DFT-PBE predicts that AsCNb2 MAX phase has an average DOS within approximately ±0.2 eV of the Fermi level of 0.355 states/eV per atom.
DFT-PBEsol gives RuWMo2 (space group Fm-3m) (on the lattice of TaWMo2) an average DOS within approximately ±0.2 eV of the Fermi level of 1.349 states/eV per atom, a mean Fermi velocity ⟨vF⟩ of 3.697 10⁵ m/s, a free-carrier plasma energy averaged over all directions of 6.884 eV and a direction-averaged resistivity scaling figure of merit (ρ0λ) of 5.252 10⁻¹⁶ Ω m².
AM05 gives TaW3 (space group #221) an average DOS within approximately ±0.2 eV of the Fermi level of 1.355 states/eV per atom and a mean Fermi velocity ⟨vF⟩ of 3.683 10⁵ m/s.
DFT-PBE predicts that Nb2TaTi (space group #99) has an average DOS within approximately ±0.2 eV of the Fermi level of 1.662 states/eV per atom and a mean Fermi velocity ⟨vF⟩ of 3.871 10⁵ m/s.
SCAN gives C2MoZr (space group #187) an average DOS within approximately ±0.2 eV of the Fermi level of 0.161 states/eV per atom and a mean Fermi velocity ⟨vF⟩ of 4.823 10⁵ m/s.
DFT-PBEsol gives PtRuTa2 (space group #139) an average DOS within approximately ±0.2 eV of the Fermi level of 0.662 states/eV per atom, a mean Fermi velocity ⟨vF⟩ of 5.721 10⁵ m/s, a modulus of rigidity (Hill average) of 94.64 GPa, an isotropic Young's modulus in the Voigt–Reuss–Hill (VRH) scheme of 254.4 GPa, a C11 of 327.8 GPa and a C12 of 266.2 GPa.
DFT-PBEsol gives Ta2W3 (space group R-3m) an average DOS within approximately ±0.2 eV of the Fermi level of 0.402 states/eV per atom, a free-carrier plasma energy averaged over all directions of 6.197 eV, a basal-plane Drude plasma energy ħω_p of 6.391 eV, an unscreened plasma frequency along c of 5.788 eV, a direction-averaged resistivity scaling figure of merit (ρ0λ) of 10.82 10⁻¹⁶ Ω m² and a basal-plane ρλ of 10.29 10⁻¹⁶ Ω m².
DFT-PBEsol gives AsNb (space group #194) an average DOS within approximately ±0.2 eV of the Fermi level of 0.492 states/eV per atom, a mean Fermi velocity ⟨vF⟩ of 2.607 10⁵ m/s, a modulus of rigidity (Hill average) of 63.19 GPa, an isotropic Young's modulus in the Voigt–Reuss–Hill (VRH) scheme of 167.9 GPa, a C11 of 208.8 GPa and a C12 of 112.1 GPa.
RPBE predicts that CdSr (space group #221) has an average DOS within approximately ±0.2 eV of the Fermi level of 0.670 states/eV per atom and a mean Fermi velocity ⟨vF⟩ of 6.072 10⁵ m/s.
WC gives AuIn2 (space group #225) an average DOS within approximately ±0.2 eV of the Fermi level of 0.342 states/eV per atom and a mean Fermi velocity ⟨vF⟩ of 11.58 10⁵ m/s.
DFT-PBEsol gives hexagonal close-packed Tc an average DOS within approximately ±0.2 eV of the Fermi level of 0.973 states/eV per atom, a mean Fermi velocity ⟨vF⟩ of 5.164 10⁵ m/s, a free-carrier plasma energy averaged over all directions of 8.317 eV, a basal-plane Drude plasma energy ħω_p of 7.718 eV, an unscreened plasma frequency along c of 9.402 eV and a direction-averaged resistivity scaling figure of merit (ρ0λ) of 4.791 10⁻¹⁶ Ω m².
DFT-r2SCAN predicts that YPt5 (space group P6/mmm) has an average DOS within approximately ±0.2 eV of the Fermi level of 0.690 states/eV per atom.